{"formula": "MnAlGe", "sg": "Pnma", "case": "at 600 K", "xc": "r²SCAN", "a-axis lattice thermal conductivity of a single 100 nm grain [W/(m K)]": 1.6, "phonon thermal conductivity in the b direction inside one 100 nm grain [W/(m K)]": 1.9, "lattice contribution to the thermal conductivity along c within one grain of size 100 nm [W/(m K)]": 1.7}
{"formula": "tetragonal Ba₂S₃", "sg": "I4₁md", "case": "at a temperature of 300 K", "xc": "r2SCAN+rVV10", "a-axis lattice thermal conductivity of a single 100 nm grain [W/(m K)]": 0.82, "phonon thermal conductivity in the b direction inside one 100 nm grain [W/(m K)]": 0.82, "lattice contribution to the thermal conductivity along c within one grain of size 100 nm [W/(m K)]": 0.45}